When wurtz-stannite Cu2ZnSiS4 is calculated with r2SCAN + SOC, the σ/τ at zero doping and T = 900 K is 8.9e-05 ×10¹⁸ per Ω m s. When Cu2MgSnTe4 (I-42m, #121) is calculated with HSE06 + SOC, the σ/τ at zero doping and T = 600 K is 0.0036 ×10¹⁸ per Ω m s and the σ/τ at zero doping and T = 900 K is 0.074 ×10¹⁸ per Ω m s. When HgGeS (P3m1, #156) is calculated with r2SCAN + SOC (remark: The undoped crystal's own electrons and holes change the coefficient by 10 μV/K or more up to 10¹⁸ per cm³ at 600 K and up to 10¹⁹ at 900 K, and the second set's often at heavier doping and lower temperature too. Those values hang on the gap, and on giving electrons and holes the same relaxation time. r2SCAN usually makes a gap too narrow. HSE06 gives these bands a gap of 0.94 eV), the relaxation-time-normalized electrical conductivity of the undoped crystal parallel to the a axis at 600 K is 0.012 ×10¹⁸ per Ω m s, the relaxation-time-normalized electrical conductivity of the undoped crystal parallel to the a axis at 900 K is 0.23 ×10¹⁸ per Ω m s, the ratio of c-axis electrical conductivity to relaxation time at 600 K without doping is 0.016 ×10¹⁸ per Ω m s and the ratio of c-axis electrical conductivity to relaxation time at 900 K without doping is 0.30 ×10¹⁸ per Ω m s. We ran r2SCAN + SOC on ScTaCo2Sb2 (Pmn21, #31) (remark: The undoped crystal's own electrons and holes change the coefficient by 10 μV/K or more up to 10¹⁹ per cm³ at 900 K, and the second set's often at heavier doping and lower temperature too. Those values hang on the gap, and on giving electrons and holes the same relaxation time. HSE06 gives these bands a gap of 1.21 eV) and found that its relaxation-time-normalized electrical conductivity of the undoped crystal parallel to the a axis at 600 K is 0.0014 ×10¹⁸ per Ω m s, its relaxation-time-normalized electrical conductivity of the undoped crystal parallel to the a axis at 900 K is 0.054 ×10¹⁸ per Ω m s, its undoped electrical conductivity over relaxation time along the b axis at 600 K is 0.00035 ×10¹⁸ per Ω m s, its undoped electrical conductivity over relaxation time along the b axis at 900 K is 0.016 ×10¹⁸ per Ω m s, its ratio of c-axis electrical conductivity to relaxation time at 600 K without doping is 0.0011 ×10¹⁸ per Ω m s and its ratio of c-axis electrical conductivity to relaxation time at 900 K without doping is 0.041 ×10¹⁸ per Ω m s. When Zr2Pt2AlSb (I-42d) is calculated with HSE06 + SOC, the relaxation-time-normalized electrical conductivity of the undoped crystal parallel to the a axis at 900 K is 0.0033 ×10¹⁸ per Ω m s and the ratio of c-axis electrical conductivity to relaxation time at 900 K without doping is 0.0025 ×10¹⁸ per Ω m s. When rhombohedral AgBiSe2 (R-3m, #166) is calculated with r2SCAN + SOC (remark: The undoped crystal's own electrons and holes change the coefficient by 10 μV/K or more up to 10¹⁸ per cm³ at 300 K, up to 10¹⁹ at 600 K and up to 10²⁰ at 900 K, and the second set's often at heavier doping and lower temperature too. Those values hang on the gap, and on giving electrons and holes the same relaxation time. r2SCAN usually makes a gap too narrow. HSE06 gives these bands a gap of 0.38 eV), the σ/τ at zero doping and T = 300 K is 0.041 ×10¹⁸ per Ω m s, the σ/τ at zero doping and T = 600 K is 1.2 ×10¹⁸ per Ω m s and the σ/τ at zero doping and T = 900 K is 4.9 ×10¹⁸ per Ω m s. We ran HSE06 + SOC on alpha-ThSi2-type SrSi2 and found that its σ/τ at zero doping and T = 300 K is 300 ×10¹⁸ per Ω m s, its σ/τ at zero doping and T = 600 K is 310 ×10¹⁸ per Ω m s and its σ/τ at zero doping and T = 900 K is 310 ×10¹⁸ per Ω m s. We ran r2SCAN + SOC on Ba3Si2P4 (C2/c, #15) (remark: The undoped crystal's own electrons and holes change the coefficient by 10 μV/K or more up to 10¹⁹ per cm³ at 900 K, and the second set's often at heavier doping and lower temperature too. Those values, of which some even have their sign reversed, hang on the gap, and on giving electrons and holes the same relaxation time. r2SCAN usually makes a gap too narrow. HSE06 gives these bands a gap of 1.24 eV) and found that its undoped electrical conductivity over relaxation time along the best-conducting direction at 600 K is 0.0021 ×10¹⁸ per Ω m s, its undoped electrical conductivity over relaxation time along the best-conducting direction at 900 K is 0.062 ×10¹⁸ per Ω m s, its intrinsic conductivity per relaxation time σ/τ at 600 K along the second most conductive axis is 0.0020 ×10¹⁸ per Ω m s, its intrinsic conductivity per relaxation time σ/τ at 900 K along the second most conductive axis is 0.060 ×10¹⁸ per Ω m s, its σ/τ (no doping, third principal direction, T = 600 K) is 0.00051 ×10¹⁸ per Ω m s and its σ/τ (no doping, third principal direction, T = 900 K) is 0.019 ×10¹⁸ per Ω m s. When Y2AgP2O (C2/m, #12) is calculated with r2SCAN + SOC (remark: The undoped crystal's own electrons and holes change the coefficient by 10 μV/K or more up to 10¹⁹ per cm³ at 300 K, up to 10²⁰ at 600 K and up to 10²⁰ at 900 K, and the second set's often at heavier doping and lower temperature too. Those values, of which some even have their sign reversed, hang on the gap, and on giving electrons and holes the same relaxation time. r2SCAN usually makes a gap too narrow. HSE06 gives these bands a gap of 0.35 eV), the undoped electrical conductivity over relaxation time along the best-conducting direction at 300 K is 0.47 ×10¹⁸ per Ω m s, the undoped electrical conductivity over relaxation time along the best-conducting direction at 600 K is 4.1 ×10¹⁸ per Ω m s, the undoped electrical conductivity over relaxation time along the best-conducting direction at 900 K is 9.9 ×10¹⁸ per Ω m s, the intrinsic conductivity per relaxation time σ/τ at 300 K along the second most conductive axis is 0.29 ×10¹⁸ per Ω m s, the intrinsic conductivity per relaxation time σ/τ at 600 K along the second most conductive axis is 2.1 ×10¹⁸ per Ω m s and the intrinsic conductivity per relaxation time σ/τ at 900 K along the second most conductive axis is 4.7 ×10¹⁸ per Ω m s. When ScSe2 (C2/m, #12) is calculated with HSE06 + SOC, the undoped electrical conductivity over relaxation time along the best-conducting direction at 900 K is 0.00018 ×10¹⁸ per Ω m s, the intrinsic conductivity per relaxation time σ/τ at 900 K along the second most conductive axis is 7.6e-05 ×10¹⁸ per Ω m s and the σ/τ (no doping, third principal direction, T = 900 K) is 6.2e-05 ×10¹⁸ per Ω m s. When ErPdP (Pnma) is calculated with r2SCAN + SOC (remark: The undoped crystal's own electrons and holes change the coefficient by 10 μV/K or more up to 10¹⁹ per cm³ at 300 K, up to 10²⁰ at 600 K and up to 10²⁰ at 900 K, and the second set's often at heavier doping and lower temperature too. Those values, of which some even have their sign reversed, hang on the overlap, and on giving electrons and holes the same relaxation time. r2SCAN can close a real gap. In the DFT code and without spin-orbit coupling, HSE06 gives these bands no gap), the ratio of c-axis electrical conductivity to relaxation time at 300 K without doping is 3.3 ×10¹⁸ per Ω m s, the ratio of c-axis electrical conductivity to relaxation time at 600 K without doping is 7.4 ×10¹⁸ per Ω m s and the ratio of c-axis electrical conductivity to relaxation time at 900 K without doping is 12 ×10¹⁸ per Ω m s. When Bi3InO7 (C2221, #20) is calculated with r2SCAN + SOC (remark: The undoped crystal's own electrons and holes change the coefficient by 10 μV/K or more up to 10¹⁹ per cm³ at 300 K, up to 10²⁰ at 600 K and up to 10²¹ at 900 K, and the second set's often at heavier doping and lower temperature too. Those values, of which some even have their sign reversed, hang on the gap, and on giving electrons and holes the same relaxation time. r2SCAN usually makes a gap too narrow. HSE06 gives these bands a gap of 0.39 eV), the relaxation-time-normalized electrical conductivity of the undoped crystal parallel to the a axis at 300 K is 0.17 ×10¹⁸ per Ω m s, the relaxation-time-normalized electrical conductivity of the undoped crystal parallel to the a axis at 600 K is 3.7 ×10¹⁸ per Ω m s, the relaxation-time-normalized electrical conductivity of the undoped crystal parallel to the a axis at 900 K is 10 ×10¹⁸ per Ω m s, the undoped electrical conductivity over relaxation time along the b axis at 300 K is 0.033 ×10¹⁸ per Ω m s, the undoped electrical conductivity over relaxation time along the b axis at 600 K is 0.61 ×10¹⁸ per Ω m s and the undoped electrical conductivity over relaxation time along the b axis at 900 K is 1.6 ×10¹⁸ per Ω m s. We ran r2SCAN + SOC on anti-Ruddlesden–Popper Ba4As2O (I4/mmm, #139) (remark: The undoped crystal's own electrons and holes change the coefficient by 10 μV/K or more up to 10¹⁸ per cm³ at 900 K, and the second set's often at heavier doping and lower temperature too. Those values hang on the gap, and on giving electrons and holes the same relaxation time. r2SCAN usually makes a gap too narrow. HSE06 gives these bands a gap of 1.13 eV) and found that its relaxation-time-normalized electrical conductivity of the undoped crystal parallel to the a axis at 600 K is 0.00080 ×10¹⁸ per Ω m s, its relaxation-time-normalized electrical conductivity of the undoped crystal parallel to the a axis at 900 K is 0.029 ×10¹⁸ per Ω m s, its ratio of c-axis electrical conductivity to relaxation time at 600 K without doping is 0.00020 ×10¹⁸ per Ω m s and its ratio of c-axis electrical conductivity to relaxation time at 900 K without doping is 0.0073 ×10¹⁸ per Ω m s. We ran HSE06 + SOC on MgCuAs (P4/nmm, #129) and found that its relaxation-time-normalized electrical conductivity of the undoped crystal parallel to the a axis at 300 K is 0.077 ×10¹⁸ per Ω m s, its relaxation-time-normalized electrical conductivity of the undoped crystal parallel to the a axis at 600 K is 1.2 ×10¹⁸ per Ω m s, its relaxation-time-normalized electrical conductivity of the undoped crystal parallel to the a axis at 900 K is 4.0 ×10¹⁸ per Ω m s, its ratio of c-axis electrical conductivity to relaxation time at 300 K without doping is 0.053 ×10¹⁸ per Ω m s, its ratio of c-axis electrical conductivity to relaxation time at 600 K without doping is 0.92 ×10¹⁸ per Ω m s and its ratio of c-axis electrical conductivity to relaxation time at 900 K without doping is 3.0 ×10¹⁸ per Ω m s. We ran r2SCAN + SOC on K2PdAs2 (Cmcm, #63) (remark: The undoped crystal's own electrons and holes change the coefficient by 10 μV/K or more up to 10¹⁸ per cm³ at 600 K and up to 10¹⁹ at 900 K, and the second set's often at heavier doping and lower temperature too. Those values hang on the gap, and on giving electrons and holes the same relaxation time. r2SCAN usually makes a gap too narrow. HSE06 gives these bands a gap of 1.53 eV) and found that its σ/τ at zero doping and T = 600 K is 0.0080 ×10¹⁸ per Ω m s and its σ/τ at zero doping and T = 900 K is 0.18 ×10¹⁸ per Ω m s. We ran r2SCAN + SOC on Zn2Si2AsP3 (C2) and found that its σ/τ at zero doping and T = 900 K is 0.00096 ×10¹⁸ per Ω m s. We ran r2SCAN + SOC on YRh3Si2 (P6/mmm, #191) (remark: The undoped crystal's own electrons and holes change the coefficient by 10 μV/K or more up to 10²¹ per cm³ at 300 K, up to 10²¹ at 600 K and up to 10²¹ at 900 K, and the second set's often at heavier doping and lower temperature too. Those values, of which some even have their sign reversed, hang on the overlap, and on giving electrons and holes the same relaxation time. HSE06 gives these bands no gap) and found that its σ/τ at zero doping and T = 300 K is 530 ×10¹⁸ per Ω m s, its σ/τ at zero doping and T = 600 K is 530 ×10¹⁸ per Ω m s and its σ/τ at zero doping and T = 900 K is 540 ×10¹⁸ per Ω m s. When Ba5Sb3F (I4/mcm, #140) is calculated with HSE06 + SOC, the σ/τ at zero doping and T = 600 K is 0.00037 ×10¹⁸ per Ω m s and the σ/τ at zero doping and T = 900 K is 0.016 ×10¹⁸ per Ω m s. We ran r2SCAN + SOC on ordered Hg0.5Zn0.5Te (Pmn21, #31) (remark: The undoped crystal's own electrons and holes change the coefficient by 10 μV/K or more up to 10¹⁸ per cm³ at 600 K and up to 10¹⁹ at 900 K, and the second set's often at heavier doping and lower temperature too. Those values, of which some even have their sign reversed, hang on the gap, and on giving electrons and holes the same relaxation time. r2SCAN usually makes a gap too narrow. HSE06 gives these bands a gap of 0.72 eV) and found that its σ/τ at zero doping and T = 300 K is 0.0012 ×10¹⁸ per Ω m s, its σ/τ at zero doping and T = 600 K is 0.085 ×10¹⁸ per Ω m s and its σ/τ at zero doping and T = 900 K is 0.43 ×10¹⁸ per Ω m s. We ran r2SCAN + SOC on ordered Sn0.875Ge0.125O2 (Immm, #71) and found that its σ/τ at zero doping and T = 900 K is 0.00011 ×10¹⁸ per Ω m s. We ran r2SCAN + SOC on IrSbSe4 (C2/m, #12) (remark: The undoped crystal's own electrons and holes change the coefficient by 10 μV/K or more up to 10¹⁸ per cm³ at 600 K and up to 10¹⁹ at 900 K, and the second set's often at heavier doping and lower temperature too. Those values hang on the gap, and on giving electrons and holes the same relaxation time. r2SCAN usually makes a gap too narrow. HSE06 gives these bands a gap of 0.95 eV) and found that its σ/τ at zero doping and T = 300 K is 1.6e-05 ×10¹⁸ per Ω m s, its σ/τ at zero doping and T = 600 K is 0.023 ×10¹⁸ per Ω m s and its σ/τ at zero doping and T = 900 K is 0.33 ×10¹⁸ per Ω m s. We ran r2SCAN + SOC on ordered Cd0.5Zn0.5Se (R3m, #160) and found that its relaxation-time-normalized electrical conductivity of the undoped crystal parallel to the a axis at 600 K is 6.8e-05 ×10¹⁸ per Ω m s, its relaxation-time-normalized electrical conductivity of the undoped crystal parallel to the a axis at 900 K is 0.0049 ×10¹⁸ per Ω m s, its ratio of c-axis electrical conductivity to relaxation time at 600 K without doping is 5.8e-05 ×10¹⁸ per Ω m s and its ratio of c-axis electrical conductivity to relaxation time at 900 K without doping is 0.0043 ×10¹⁸ per Ω m s. When Ca2Sb2O2Se3 (C2/m) is calculated with r2SCAN + SOC (remark: The undoped crystal's own electrons and holes change the coefficient by 10 μV/K or more up to 10¹⁸ per cm³ at 600 K and up to 10¹⁹ at 900 K, and the second set's often at heavier doping and lower temperature too. Those values hang on the gap, and on giving electrons and holes the same relaxation time. r2SCAN usually makes a gap too narrow. HSE06 gives these bands a gap of 0.63 eV), the σ/τ (no doping, third principal direction, T = 300 K) is 0.00013 ×10¹⁸ per Ω m s, the σ/τ (no doping, third principal direction, T = 600 K) is 0.019 ×10¹⁸ per Ω m s and the σ/τ (no doping, third principal direction, T = 900 K) is 0.13 ×10¹⁸ per Ω m s. We ran r2SCAN + SOC on ZnGa4As4S (R3m, #160) (remark: The undoped crystal's own electrons and holes change the coefficient by 10 μV/K or more up to 10¹⁸ per cm³ at 900 K, and the second set's often at heavier doping and lower temperature too. Those values hang on the gap, and on giving electrons and holes the same relaxation time. r2SCAN usually makes a gap too narrow. HSE06 gives these bands a gap of 1.32 eV) and found that its relaxation-time-normalized electrical conductivity of the undoped crystal parallel to the a axis at 600 K is 0.00031 ×10¹⁸ per Ω m s, its relaxation-time-normalized electrical conductivity of the undoped crystal parallel to the a axis at 900 K is 0.012 ×10¹⁸ per Ω m s, its ratio of c-axis electrical conductivity to relaxation time at 600 K without doping is 0.00021 ×10¹⁸ per Ω m s and its ratio of c-axis electrical conductivity to relaxation time at 900 K without doping is 0.0069 ×10¹⁸ per Ω m s. We ran r2SCAN + SOC on ScH3 (Fm-3m, #225) (remark: The undoped crystal's own electrons and holes change the coefficient by 10 μV/K or more up to 10²¹ per cm³ at 300 K, up to 10²¹ at 600 K and up to 10²¹ at 900 K, and the second set's often at heavier doping and lower temperature too. Those values, of which some even have their sign reversed, hang on the overlap, and on giving electrons and holes the same relaxation time. r2SCAN can close a real gap. HSE06 gives these bands no gap) and found that its σ/τ at zero doping and T = 300 K is 140 ×10¹⁸ per Ω m s, its σ/τ at zero doping and T = 600 K is 140 ×10¹⁸ per Ω m s and its σ/τ at zero doping and T = 900 K is 160 ×10¹⁸ per Ω m s. We ran HSE06 + SOC on B2 RhAl (Pm-3m) and found that its σ/τ at zero doping and T = 300 K is 530 ×10¹⁸ per Ω m s, its σ/τ at zero doping and T = 600 K is 530 ×10¹⁸ per Ω m s and its σ/τ at zero doping and T = 900 K is 530 ×10¹⁸ per Ω m s. When LiMoS2 (P-1, #2) is calculated with r2SCAN + SOC (remark: The undoped crystal's own electrons and holes change the coefficient by 10 μV/K or more up to 10¹⁹ per cm³ at 900 K, and the second set's often at heavier doping and lower temperature too. Those values hang on the gap, and on giving electrons and holes the same relaxation time. r2SCAN usually makes a gap too narrow. HSE06 gives these bands a gap of 1.59 eV), the undoped electrical conductivity over relaxation time along the best-conducting direction at 600 K is 0.00047 ×10¹⁸ per Ω m s, the undoped electrical conductivity over relaxation time along the best-conducting direction at 900 K is 0.027 ×10¹⁸ per Ω m s, the intrinsic conductivity per relaxation time σ/τ at 600 K along the second most conductive axis is 0.00020 ×10¹⁸ per Ω m s, the intrinsic conductivity per relaxation time σ/τ at 900 K along the second most conductive axis is 0.011 ×10¹⁸ per Ω m s, the σ/τ (no doping, third principal direction, T = 600 K) is 7.6e-05 ×10¹⁸ per Ω m s and the σ/τ (no doping, third principal direction, T = 900 K) is 0.0046 ×10¹⁸ per Ω m s. We ran r2SCAN + SOC on Au2AsP2 (C2/m, #12) (remark: The undoped crystal's own electrons and holes change the coefficient by 10 μV/K or more up to 10²⁰ per cm³ at 300 K, up to 10²⁰ at 600 K and up to 10²⁰ at 900 K, and the second set's often at heavier doping and lower temperature too. Those values, of which some even have their sign reversed, hang on the overlap, and on giving electrons and holes the same relaxation time. r2SCAN can close a real gap. HSE06 gives these bands no gap) and found that its σ/τ at zero doping and T = 300 K is 9.9 ×10¹⁸ per Ω m s, its σ/τ at zero doping and T = 600 K is 12 ×10¹⁸ per Ω m s and its σ/τ at zero doping and T = 900 K is 15 ×10¹⁸ per Ω m s. We ran r2SCAN + SOC on Ag5(PO4)Te (P4/nmm, #129) (remark: The undoped crystal's own electrons and holes change the coefficient by 10 μV/K or more up to 10¹⁹ per cm³ at 900 K, and the second set's often at heavier doping and lower temperature too. Those values hang on the gap, and on giving electrons and holes the same relaxation time. r2SCAN usually makes a gap too narrow. HSE06 gives these bands a gap of 1.37 eV) and found that its σ/τ at zero doping and T = 600 K is 0.0054 ×10¹⁸ per Ω m s and its σ/τ at zero doping and T = 900 K is 0.10 ×10¹⁸ per Ω m s. We ran HSE06 on PrAgSn (P63mc, #186) and found that its σ/τ at zero doping and T = 300 K is 55 ×10¹⁸ per Ω m s, its σ/τ at zero doping and T = 600 K is 56 ×10¹⁸ per Ω m s and its σ/τ at zero doping and T = 900 K is 58 ×10¹⁸ per Ω m s. We ran HSE06 + SOC on ZrCuSiAs-type LaZnAsO (P4/nmm) and found that its relaxation-time-normalized electrical conductivity of the undoped crystal parallel to the a axis at 600 K is 4.3e-05 ×10¹⁸ per Ω m s, its relaxation-time-normalized electrical conductivity of the undoped crystal parallel to the a axis at 900 K is 0.0044 ×10¹⁸ per Ω m s, its ratio of c-axis electrical conductivity to relaxation time at 600 K without doping is 6.8e-06 ×10¹⁸ per Ω m s and its ratio of c-axis electrical conductivity to relaxation time at 900 K without doping is 0.00062 ×10¹⁸ per Ω m s. When Cu2InAlTe4 (I-42m, #121) is calculated with r2SCAN + SOC (remark: The undoped crystal's own electrons and holes change the coefficient by 10 μV/K or more up to 10¹⁸ per cm³ at 600 K and up to 10¹⁹ at 900 K, and the second set's often at heavier doping and lower temperature too. Those values, of which some even have their sign reversed, hang on the gap, and on giving electrons and holes the same relaxation time. r2SCAN usually makes a gap too narrow. HSE06 gives these bands a gap of 1.00 eV), the σ/τ at zero doping and T = 300 K is 9.3e-05 ×10¹⁸ per Ω m s, the σ/τ at zero doping and T = 600 K is 0.037 ×10¹⁸ per Ω m s and the σ/τ at zero doping and T = 900 K is 0.36 ×10¹⁸ per Ω m s.